Simulation summary

Compound  Space group  Functional  Direct-transition absorption onset at α = 1 × 10⁴ cm⁻¹ [eV]  Theoretical absorption onset relative to the band gap [eV]  Direct-transition absorption onset at α = 10 × 10⁴ cm⁻¹ [eV]  Direct absorption coefficient at 589 nm [per μm]  Theoretical maximum power conversion efficiency of a 0.5 μm thick solar cell from direct absorption [%]
C30H41KO6Si  R3m  r²SCAN+rVV10 shifted to the HSE06 gap  4.54  0.63  5.52  0.00  0.0
double perovskite CaMnTi2O6  P42mc, #105  r²SCAN+U shifted to the HSE06 gap  3.01  0.45  3.85  0.00  3.8
GaAl(PO4)2  C2  r²SCAN shifted to the HSE06 gap  7.74  0.76  8.57  0.00  0.0
12R-PbI2  -  r²SCAN+rVV10 shifted to the HSE06 gap  3.25  0.31  3.77  0.00  3.1
Li2NiZrO4  I-4m2, #119  r²SCAN+U shifted to the HSE06 gap  5.05  0.76  5.14  0.00  0.0
PdC8O2N2H10I2  P-1, #2  r²SCAN+rVV10 shifted to the HSE06 gap  3.68  0.24  3.74  0.00  0.6
C2H4N12  P21/c  r²SCAN+rVV10 shifted to the HSE06 gap  3.15  0.00  3.15  0.00  3.1
MnSnWO6  P-31c, #163  r²SCAN+U shifted to the HSE06 gap  3.01  0.15  3.32  0.00  4.2
C2H3CuO2  P21/m  r²SCAN+rVV10 shifted to the HSE06 gap  3.35  0.58  3.82  0.00  1.6
CsNa2YCl6  R3  r²SCAN+rVV10 shifted to the HSE06 gap  6.61  0.04  6.67  0.00  0.0
K2BaMnV2O8  P-3m1, #164  r²SCAN+U shifted to the HSE06 gap  4.26  0.20  4.35  0.00  0.0
ScPO4  P6422, #181  r²SCAN shifted to the HSE06 gap  6.96  0.10  7.02  0.00  0.0
LiPa2UO8  F222, #22  r²SCAN shifted to the HSE06 gap  3.12  0.14  5.28  0.00  2.8
KNaCrO4  P3m1, #156  r²SCAN shifted to the HSE06 gap  4.52  0.07  4.62  0.00  0.0
Sr2GeBr6  P21/c, #14  r²SCAN+rVV10 shifted to the HSE06 gap  4.19  0.16  4.33  0.00  0.0
BaMnGeS4  Fdd2, #43  r²SCAN+rVV10 shifted to the HSE06 gap  3.37  0.18  4.18  0.00  2.0